Simulation summary

AlNbO4 (I4_1md) | DFT (r2SCAN) | net magnetic moment 0.00 μB per formula unit
Cu2TiTe3 (C2/m) | r2SCAN+rVV10 | net magnetic moment 0.00 μB per formula unit
RbPaVO4 (Imma) | r2SCAN+U | net magnetic moment 0.00 μB per formula unit
CeSF (P6_3/mmc) | DFT (PBEsol) (remark: another spin order may be lower) | net magnetic moment 0.98 μB per formula unit
MgMn4Te5 (C222_1) | r2SCAN+rVV10 | net magnetic moment 0.00 μB per formula unit
V2WMo (Fm-3m) | DFT (r2SCAN) | net magnetic moment 0.00 μB per formula unit
LuNbO4 (Cmcm) | DFT (PBE) | net magnetic moment 0.00 μB per formula unit
NiAu2Te2 (Ibam) | DFT (r2SCAN) | net magnetic moment 0.00 μB per formula unit